crystal	symmetry	method	result
Ge4 Ni1 Ru3 Sr2	C222	DFT-HSE06	unit cell volume 375.9 Å³; number of formula units Z 2
Hf3 N6 Nb2 Zr1	P3m1	DFT-PBE	unit cell volume 137.7 Å³; number of atoms in the cell 12
Pb3Hf3N8	Imm2	PET-OMAD-S (machine-learned potential)	unit cell volume (Z = 2) 396.7 Å³; volume per atom 14.17 Å³
CuFeS2	I-42d	optB88-vdW	unit cell volume (16 atoms) 287.4 Å³; volume per atom 17.96 Å³